Calculated properties

cubic perovskite CsYbCl3 (Pm-3m) by SevenNet-0 (machine-learned potential) => unit-cell volume 160.1 Å³, number of formula units Z 1